Calculated properties

| Crystal | Space group | System | Functional | Remark | Cleavage energy [J m-2] |
|---|---|---|---|---|---|
| monoclinic Hf2Zr3S10 | C2/m | nanosheet, 1 layer | PBE+D3(BJ) | - | 0.40 |
| NbS2 | R-3m | sheet, 4 layers | DFT-LDA | - | 0.25 |
| tetragonal Fe2SSe | P4mm | nanosheet, 1 layer | PBE+D3(BJ) | doubtful | 0.50 |
| VPt3Se8 | P-3m1 | sheet, 1 layer | PBE+D3(BJ) | - | 0.71 |